DFT results

Ba2Sn3O8 (No. 12), nitrogen-on-oxygen substitution, 4i site at (0.09, 0, 0.4); r²SCAN with HSE06 band edges; zero phonon line (hole capture at charge -1): 2.02 eV; relaxation energy (hole capture at charge -1): 0.84 eV; mean phonon energy (hole capture at charge -1): 50 meV; lower bound on the Huang Rhys factor (hole capture at charge -1): 16.7; classical barrier to nonradiative capture (hole capture at charge -1): 0.41 eV; emission peak if radiative (hole capture at charge -1): 1.18 eV
strontium pyrovanadate (No. 12), europium-on-strontium substitution; r²SCAN with HSE06 band edges; zero phonon line (hole capture at charge 0): 2.86 eV; relaxation energy (hole capture at charge 0): 0.55 eV; mean phonon energy (hole capture at charge 0): 70 meV; lower bound on the Huang Rhys factor (hole capture at charge 0): 7.8; classical barrier to nonradiative capture (hole capture at charge 0): 2.46 eV; emission peak if radiative (hole capture at charge 0): 2.32 eV
holmium orthoarsenate (No. 141), silicon-on-arsenic substitution; r²SCAN with HSE06 band edges (remark: further charges may be stable); zero phonon line (electron capture at charge 0): 4.24 eV; relaxation energy (electron capture at charge 0): 1.26 eV; mean phonon energy (electron capture at charge 0): 64 meV; lower bound on the Huang Rhys factor (electron capture at charge 0): 19.6; classical barrier to nonradiative capture (electron capture at charge 0): 1.77 eV; emission peak if radiative (electron capture at charge 0): 2.98 eV
AgScS2 (No. 164), silver-on-scandium antisite defect; r²SCAN with HSE06 band edges (remark: further charges may be stable); zero phonon line (electron capture at charge -1): 1.14 eV; relaxation energy (electron capture at charge -1): 0.26 eV; mean phonon energy (electron capture at charge -1): 29 meV; classical barrier to nonradiative capture (electron capture at charge -1): 0.77 eV; emission peak if radiative (electron capture at charge -1): 0.89 eV; emission width at 300 K (electron capture at charge -1): 0.28 eV
orthorhombic perovskite SZO (No. 62), niobium-on-zirconium substitution; DD-RSH-CAM; zero phonon line (hole capture at charge 0): 4.86 eV; relaxation energy (hole capture at charge 0): 1.11 eV; mean phonon energy (hole capture at charge 0): 87 meV; lower bound on the Huang Rhys factor (hole capture at charge 0): 12.7; classical barrier to nonradiative capture (hole capture at charge 0): 3.16 eV; emission peak if radiative (hole capture at charge 0): 3.75 eV
La3AgSiSe7 (No. 173), selenium monovacancy, 6c (0.11, 0.59, 0.72); r²SCAN with HSE06 band edges (remark: further charges may be stable); zero phonon line (hole capture at charge +1): 1.37 eV; relaxation energy (hole capture at charge +1): 1.30 eV; mean phonon energy (hole capture at charge +1): 14 meV; lower bound on the Huang Rhys factor (hole capture at charge +1): 90.7; classical barrier to nonradiative capture (hole capture at charge +1): 0.00 eV
Sr2RhTaO6 (No. 87), vanadium-on-rhodium substitution; r²SCAN with HSE06 band edges; zero phonon line (hole capture at charge 0): 1.73 eV; relaxation energy (hole capture at charge 0): 0.59 eV; mean phonon energy (hole capture at charge 0): 75 meV; lower bound on the Huang Rhys factor (hole capture at charge 0): 7.9; classical barrier to nonradiative capture (hole capture at charge 0): 0.55 eV; emission peak if radiative (hole capture at charge 0): 1.14 eV
CaSn2F6 (No. 2), lanthanum-on-calcium substitution; r²SCAN+rVV10 with HSE06 band edges; zero phonon line (hole capture at charge 0): 3.26 eV; relaxation energy (hole capture at charge 0): 1.26 eV; mean phonon energy (hole capture at charge 0): 33 meV; lower bound on the Huang Rhys factor (hole capture at charge 0): 37.8; classical barrier to nonradiative capture (hole capture at charge 0): 0.80 eV; emission peak if radiative (hole capture at charge 0): 2.00 eV
cotunnite-type calcium hydride, hydrogen monovacancy, 4c (0.36, 0.25, 0.43); r²SCAN with HSE06 band edges (remark: further charges may be stable); zero phonon line (hole capture at charge 0): 2.74 eV; relaxation energy (hole capture at charge 0): 0.89 eV; mean phonon energy (hole capture at charge 0): 89 meV; lower bound on the Huang Rhys factor (hole capture at charge 0): 10.0; classical barrier to nonradiative capture (hole capture at charge 0): 0.95 eV; emission peak if radiative (hole capture at charge 0): 1.84 eV
Ca3VN3 (No. 63), sulfur-on-nitrogen substitution, 8g site at (0.19, 0.62, 0.25); r²SCAN with HSE06 band edges; zero phonon line (hole capture at charge 0): 1.00 eV; relaxation energy (hole capture at charge 0): 0.36 eV; mean phonon energy (hole capture at charge 0): 63 meV; lower bound on the Huang Rhys factor (hole capture at charge 0): 5.8; classical barrier to nonradiative capture (hole capture at charge 0): 0.29 eV; emission peak if radiative (hole capture at charge 0): 0.64 eV
Ba2Y2O5 (No. 12), nitrogen-on-oxygen substitution, 4i site at (0.34, 0, 0.62); r²SCAN with HSE06 band edges; zero phonon line (electron capture at charge 0): 2.52 eV; relaxation energy (electron capture at charge 0): 0.98 eV; mean phonon energy (electron capture at charge 0): 45 meV; lower bound on the Huang Rhys factor (electron capture at charge 0): 21.6; emission peak if radiative (electron capture at charge 0): 1.55 eV
CdZnS2 (No. 115), native sulfur interstitial; r²SCAN with HSE06 band edges; zero phonon line (electron capture at charge +1): 2.02 eV; relaxation energy (electron capture at charge +1): 0.40 eV; mean phonon energy (electron capture at charge +1): 39 meV; lower bound on the Huang Rhys factor (electron capture at charge +1): 10.1; classical barrier to nonradiative capture (electron capture at charge +1): 1.68 eV; emission peak if radiative (electron capture at charge +1): 1.63 eV
Ca4GeP4 (No. 137), carbon-on-phosphorus substitution; r²SCAN with HSE06 band edges (remark: further charges may be stable); zero phonon line (hole capture at charge -1): 0.64 eV; relaxation energy (hole capture at charge -1): 0.34 eV; mean phonon energy (hole capture at charge -1): 15 meV; lower bound on the Huang Rhys factor (hole capture at charge -1): 23.1; classical barrier to nonradiative capture (hole capture at charge -1): 0.07 eV
silver cobalt oxide (No. 194), hydrogen at an interstitial site; r²SCAN with HSE06 band edges (remark: further charges may be stable); zero phonon line (hole capture at charge 0): 2.08 eV; relaxation energy (hole capture at charge 0): 0.50 eV; emission peak if radiative (hole capture at charge 0): 1.58 eV; emission width at 300 K (hole capture at charge 0): 0.38 eV
C4H6AgN3 (No. 122), hydrogen monovacancy, reduced coordinates (0.06, 0.62, 0.63), position 16e; r²SCAN+rVV10 with HSE06 band edges; zero phonon line (hole capture at charge -1): 2.75 eV; relaxation energy (hole capture at charge -1): 0.34 eV; mean phonon energy (hole capture at charge -1): 109 meV; classical barrier to nonradiative capture (hole capture at charge -1): 4.25 eV; emission peak if radiative (hole capture at charge -1): 2.41 eV; emission width at 300 K (hole capture at charge -1): 0.46 eV
Na2B12I12 (P-1), B vacancy, site 2i at 0.31 0.52 0.04; r²SCAN+rVV10 with HSE06 band edges; zero phonon line (electron capture at charge 0): 1.36 eV; relaxation energy (electron capture at charge 0): 0.78 eV; mean phonon energy (electron capture at charge 0): 18 meV; classical barrier to nonradiative capture (electron capture at charge 0): 0.11 eV; emission peak if radiative (electron capture at charge 0): 0.59 eV; emission width at 300 K (electron capture at charge 0): 0.48 eV
copper aluminum telluride (No. 122), tellurium-on-aluminum antisite defect; r²SCAN+rVV10 with HSE06 band edges; zero phonon line (electron capture at charge 0): 1.26 eV; relaxation energy (electron capture at charge 0): 0.19 eV; mean phonon energy (electron capture at charge 0): 21 meV; classical barrier to nonradiative capture (electron capture at charge 0): 1.46 eV; emission peak if radiative (electron capture at charge 0): 1.06 eV; emission width at 300 K (electron capture at charge 0): 0.24 eV
CaY2ZrO6 (R3), Li on Ca's site; r²SCAN with HSE06 band edges; zero phonon line (electron capture at charge 0): 5.09 eV; relaxation energy (electron capture at charge 0): 1.21 eV; mean phonon energy (electron capture at charge 0): 51 meV; lower bound on the Huang Rhys factor (electron capture at charge 0): 23.9; classical barrier to nonradiative capture (electron capture at charge 0): 3.10 eV; emission peak if radiative (electron capture at charge 0): 3.88 eV
C10Cl8 (P21/c), O on Cl's site, site 4e at 0.25 0.57 0.26; r²SCAN+rVV10 with HSE06 band edges; zero phonon line (hole capture at charge -1): 1.86 eV; relaxation energy (hole capture at charge -1): 0.13 eV; mean phonon energy (hole capture at charge -1): 111 meV; classical barrier to nonradiative capture (hole capture at charge -1): 5.63 eV; emission peak if radiative (hole capture at charge -1): 1.73 eV; emission width at 300 K (hole capture at charge -1): 0.29 eV
Bi2TeO6 (No. 14), hydrogen at an interstitial site; r²SCAN with HSE06 band edges (remark: further charges may be stable); zero phonon line (hole capture at charge -1): 2.66 eV; relaxation energy (hole capture at charge -1): 1.22 eV; mean phonon energy (hole capture at charge -1): 59 meV; classical barrier to nonradiative capture (hole capture at charge -1): 0.43 eV; emission peak if radiative (hole capture at charge -1): 1.45 eV; emission width at 300 K (hole capture at charge -1): 0.70 eV
scandium tungstate (No. 60), niobium-on-tungsten substitution, 8d: 0.14, 0.4, 0.38; r²SCAN with HSE06 band edges (remark: further charges may be stable); zero phonon line (electron capture at charge 0): 4.44 eV
sellaite (magnesium fluoride), native fluorine interstitial; r²SCAN with HSE06 band edges; zero phonon line (electron capture at charge 0): 6.31 eV; relaxation energy (electron capture at charge 0): 2.55 eV; emission peak if radiative (electron capture at charge 0): 3.76 eV; emission width at 300 K (electron capture at charge 0): 1.04 eV
tellurium dioxide (No. 43), hydrogen at an interstitial site; r²SCAN with HSE06 band edges; zero phonon line (hole capture at charge -1): 2.68 eV; relaxation energy (hole capture at charge -1): 1.02 eV; mean phonon energy (hole capture at charge -1): 44 meV; classical barrier to nonradiative capture (hole capture at charge -1): 0.68 eV; emission peak if radiative (hole capture at charge -1): 1.66 eV; emission width at 300 K (hole capture at charge -1): 0.60 eV
tetragonal lanthanum niobate, native lanthanum interstitial; r²SCAN with HSE06 band edges; zero phonon line (hole capture at charge +2): 3.50 eV; relaxation energy (hole capture at charge +2): 1.15 eV; emission peak if radiative (hole capture at charge +2): 2.35 eV; emission width at 300 K (hole capture at charge +2): 0.69 eV
Ca2LaNbO6 (No. 7), oxygen monovacancy, 2a site at (0.39, 0.43, 0.19); r²SCAN with HSE06 band edges (remark: further charges may be stable); zero phonon line (hole capture at charge +1): 3.54 eV; relaxation energy (hole capture at charge +1): 0.98 eV; mean phonon energy (hole capture at charge +1): 51 meV; classical barrier to nonradiative capture (hole capture at charge +1): 1.69 eV; emission peak if radiative (hole capture at charge +1): 2.57 eV; emission width at 300 K (hole capture at charge +1): 0.60 eV
Al3O3N (No. 166), native nitrogen interstitial; r²SCAN with HSE06 band edges (remark: further charges may be stable); zero phonon line (hole capture at charge -1): 3.34 eV; relaxation energy (hole capture at charge -1): 1.62 eV; emission peak if radiative (hole capture at charge -1): 1.72 eV; emission width at 300 K (hole capture at charge -1): 0.87 eV
Mg2TeSe (No. 156), manganese-on-magnesium substitution, Wyckoff position 1b at (1/3, 2/3, 0.46); r²SCAN+rVV10 with HSE06 band edges; zero phonon line (electron capture at charge +1): 2.45 eV; relaxation energy (electron capture at charge +1): 0.24 eV; mean phonon energy (electron capture at charge +1): 29 meV; emission peak if radiative (electron capture at charge +1): 2.22 eV
InSbSe (Pm), Cl on Se's site, site 1b at 0.08 0.5 0.81; r²SCAN+rVV10 with HSE06 band edges; zero phonon line (hole capture at charge -1): 0.78 eV; relaxation energy (hole capture at charge -1): 0.48 eV; mean phonon energy (hole capture at charge -1): 11 meV; lower bound on the Huang Rhys factor (hole capture at charge -1): 43.1; classical barrier to nonradiative capture (hole capture at charge -1): 0.04 eV
Ag2BeSnSe4 (No. 82), antimony-on-tin substitution; r²SCAN+rVV10 with HSE06 band edges; zero phonon line (hole capture at charge 0): 0.82 eV; relaxation energy (hole capture at charge 0): 0.22 eV; mean phonon energy (hole capture at charge 0): 25 meV; lower bound on the Huang Rhys factor (hole capture at charge 0): 8.9; classical barrier to nonradiative capture (hole capture at charge 0): 0.39 eV; emission peak if radiative (hole capture at charge 0): 0.59 eV
4H-SiC (P63mc), interstitial W; DD-RSH-CAM; zero phonon line (electron capture at charge +2): 2.05 eV; relaxation energy (electron capture at charge +2): 0.49 eV; mean phonon energy (electron capture at charge +2): 72 meV; lower bound on the Huang Rhys factor (electron capture at charge +2): 6.8; classical barrier to nonradiative capture (electron capture at charge +2): 1.26 eV; emission peak if radiative (electron capture at charge +2): 1.56 eV
monoclinic tungsten(VI) oxide (No. 14), native oxygen interstitial; r²SCAN with HSE06 band edges (remark: further charges may be stable); zero phonon line (hole capture at charge 0): 1.59 eV; relaxation energy (hole capture at charge 0): 1.18 eV; mean phonon energy (hole capture at charge 0): 38 meV; lower bound on the Huang Rhys factor (hole capture at charge 0): 31.3; classical barrier to nonradiative capture (hole capture at charge 0): 0.04 eV
BaLa2ZnO5 (No. 140), zirconium-on-lanthanum substitution; r²SCAN with HSE06 band edges (remark: further charges may be stable); zero phonon line (hole capture at charge 0): 3.95 eV; relaxation energy (hole capture at charge 0): 0.89 eV; mean phonon energy (hole capture at charge 0): 56 meV; lower bound on the Huang Rhys factor (hole capture at charge 0): 15.8; classical barrier to nonradiative capture (hole capture at charge 0): 2.62 eV; emission peak if radiative (hole capture at charge 0): 3.06 eV